Ti2S3 (titanium sulfide) (P21/m, monoclinic) by r2SCAN -> ε″ (interband, 3 eV) 6.5, ε″ (interband, 5 eV) 7.9
Rh-Zn-Al compound Rh3Zn2Al (Cmmm, orthorhombic) by r2SCAN -> ε″ (interband, 3 eV) 12, ε″ (interband, 5 eV) 3.9
Ca-Al-Sn compound Ca4Al2Sn5 (P2/m, monoclinic) by r2SCAN -> ε″ (interband, 0.5 eV) 45, ε″ (interband, 0.75 eV) 30, ε″ (interband, 1 eV) 24, ε″ (interband, 1.25 eV) 23, ε″ (interband, 1.5 eV) 21, ε″ (interband, 2 eV) 23
Hg (Im-3m) by r2SCAN -> ε″ (interband, 3 eV) 20, ε″ (interband, 5 eV) 2.5
SrCaRu2Ge2 (P4mm) by r2SCAN -> ε″ (interband, 0.5 eV) 1.5, ε″ (interband, 0.75 eV) 12, ε″ (interband, 1 eV) 41, ε″ (interband, 1.25 eV) 26, ε″ (interband, 1.5 eV) 22, ε″ (interband, 2 eV) 14
PuBr2 (plutonium bromide) (P-3m1, trigonal) by r2SCAN+rVV10 -> ε″ (interband, 0.5 eV) 13, ε″ (interband, 0.75 eV) 31, ε″ (interband, 1 eV) 9.2, ε″ (interband, 1.25 eV) 5.0, ε″ (interband, 1.5 eV) 3.4, ε″ (interband, 2 eV) 1.7
Zr3Te4 (zirconium telluride) (P63/m, hexagonal) by r2SCAN+rVV10 -> ε″ (interband, 3 eV) 6.8, ε″ (interband, 5 eV) 8.7
Ti-Ta-Nb compound Ti2TaNb8 (C2/m, monoclinic) by r2SCAN -> ε″ (interband, 3 eV) 18, ε″ (interband, 5 eV) 17
ScIrPtZn (F-43m) by r2SCAN -> ε″ (interband, 3 eV) 9.6, ε″ (interband, 5 eV) 12
YScS (yttrium scandium sulfide) (Pmmn, orthorhombic) by r2SCAN -> ε″ (interband, 0.5 eV) 54, ε″ (interband, 0.75 eV) 35, ε″ (interband, 1 eV) 23, ε″ (interband, 1.25 eV) 21, ε″ (interband, 1.5 eV) 18, ε″ (interband, 2 eV) 10
Y-Pd-Sn compound YPdSn (Pnma, orthorhombic) by r2SCAN -> ε″ (interband, 0.5 eV) 31, ε″ (interband, 0.75 eV) 17, ε″ (interband, 1 eV) 17, ε″ (interband, 1.25 eV) 19, ε″ (interband, 1.5 eV) 16, ε″ (interband, 2 eV) 13
YCu2GaSi (yttrium copper gallium silicide) (I4mm, tetragonal) by r2SCAN -> ε″ (interband, 3 eV) 11, ε″ (interband, 5 eV) 9.1
Mg-Ag compound Mg3Ag5 (P4/mmm, tetragonal) by r2SCAN -> ε″ (interband, 0.5 eV) 89, ε″ (interband, 0.75 eV) 45, ε″ (interband, 1 eV) 15, ε″ (interband, 1.25 eV) 8.9, ε″ (interband, 1.5 eV) 6.8, ε″ (interband, 2 eV) 4.9
Ba5Au2N2 (C2/m) by r2SCAN+rVV10 -> ε″ (interband, 3 eV) 6.0, ε″ (interband, 5 eV) 4.4
Y-Mg-Ni compound YMgNi (Pmma, orthorhombic) by r2SCAN -> ε″ (interband, 3 eV) 10, ε″ (interband, 5 eV) 3.9
LiTbCu2P2 (lithium terbium copper phosphide) (P-3m1, trigonal) by r2SCAN -> ε″ (interband, 3 eV) 13, ε″ (interband, 5 eV) 9.3
V6SiSb (Pm-3, cubic) by r2SCAN -> ε″ (interband, 3 eV) 18, ε″ (interband, 5 eV) 7.4
Ag-In-Ga compound Ag10In6Ga (P-31m, trigonal) by r2SCAN -> ε″ (interband, 3 eV) 7.5, ε″ (interband, 5 eV) 2.4
Ba-Pd-Cu-Ga compound Ba2Pd4CuGa3 (P-4m2, tetragonal) by r2SCAN -> ε″ (interband, 3 eV) 8.4, ε″ (interband, 5 eV) 4.4
Mg-Pt-Zn compound MgPtZn3 (Cmcm, orthorhombic) by r2SCAN -> ε″ (interband, 0.5 eV) 72, ε″ (interband, 0.75 eV) 64, ε″ (interband, 1 eV) 51, ε″ (interband, 1.25 eV) 38, ε″ (interband, 1.5 eV) 24, ε″ (interband, 2 eV) 17
Ti-V-Re compound TiV2Re3 (P4/mmm, tetragonal) by r2SCAN -> ε″ (interband, 0.5 eV) 24, ε″ (interband, 0.75 eV) 18, ε″ (interband, 1 eV) 32, ε″ (interband, 1.25 eV) 42, ε″ (interband, 1.5 eV) 37, ε″ (interband, 2 eV) 24
Cu-Al compound Cu3Al (Pmmm, orthorhombic) by r2SCAN -> ε″ (interband, 0.5 eV) 40, ε″ (interband, 0.75 eV) 21, ε″ (interband, 1 eV) 17, ε″ (interband, 1.25 eV) 14, ε″ (interband, 1.5 eV) 10, ε″ (interband, 2 eV) 4.8
Sr8Rh3Ag2 (Cmmm) by r2SCAN -> ε″ (interband, 3 eV) 3.7, ε″ (interband, 5 eV) 4.0
Ag-Au-Ga compound Ag2Au9Ga (P4/mmm, tetragonal) by r2SCAN -> ε″ (interband, 3 eV) 8.4, ε″ (interband, 5 eV) 4.6